First-principles data

## Ag2MgInS4 [I-4]
r²SCAN results
volume-normalized absorption cross section of a small nanosphere in water (400–700 nm): 2.8 μm²/μm³
volume-normalized absorption cross section of a small nanosphere in water (700–1350 nm): 12 μm²/μm³

## SrCuSn3 [Cmcm]
r²SCAN results
volume-normalized absorption cross section of a small nanosphere in water (400–700 nm): 19 μm²/μm³
volume-normalized absorption cross section of a small nanosphere in water (700–1350 nm): 4.2 μm²/μm³

## Bi1 Rh4 Sb12 [Im$\bar{3}$, cubic]
r²SCAN results
volume-normalized absorption cross section of a small nanosphere in water (400–700 nm): 8.0 μm²/μm³
volume-normalized absorption cross section of a small nanosphere in water (700–1350 nm): 3.5 μm²/μm³

## ZnGa2Bi2 [P4/mbm]
r²SCAN results
volume-normalized absorption cross section of a small nanosphere in water (400–700 nm): 7.9 μm²/μm³
volume-normalized absorption cross section of a small nanosphere in water (700–1350 nm): 1.5 μm²/μm³

## Ca1 La1 Ru2 Si2 [P4mm, tetragonal]
r²SCAN results
volume-normalized absorption cross section of a small nanosphere in water (400–700 nm): 17 μm²/μm³
volume-normalized absorption cross section of a small nanosphere in water (700–1350 nm): 4.9 μm²/μm³

## ScTi2AlN [P4/mmm]
r²SCAN results
volume-normalized absorption cross section of a small nanosphere in water (400–700 nm): 12 μm²/μm³
volume-normalized absorption cross section of a small nanosphere in water (700–1350 nm): 5.6 μm²/μm³

## Au3 Ga2 Mg3 [C2/m, monoclinic]
r²SCAN results
volume-normalized absorption cross section of a small nanosphere in water (400–700 nm): 9.0 μm²/μm³
volume-normalized absorption cross section of a small nanosphere in water (700–1350 nm): 1.8 μm²/μm³

## Ba2SrPd2 [Immm]
r²SCAN results
volume-normalized absorption cross section of a small nanosphere in water (400–700 nm): 24 μm²/μm³
volume-normalized absorption cross section of a small nanosphere in water (700–1350 nm): 8.8 μm²/μm³